Calculated properties

Q: What does r2SCAN+U give for FeIn3Ti2O10 (P21)?
A: The valence-band hole effective mass at an angle of 7° to the reciprocal axis a* is 2.8 mₑ, the valence-band hole effective mass at an angle of 7° to c is 4.0 mₑ and the hole mass along the b-axis is 16 mₑ.

Q: What does r2SCAN+rVV10 give for C11H7NO2 (P-1)?
A: The hole effective mass at 8° from [10−1] is 3.1 mₑ and the hole effective mass at 19° from [101] is 3.9 mₑ.